First-principles data

DFT-r2SCAN predicts that MgNiO$_2$ (R-3m, No. 166) has a ΔH$_f$ of -2.1 eV/atom.